First-principles data

CaRh₂O₄ (Fd-3m) by PBE -> unit cell volume (Z = 8) 715.7 Å³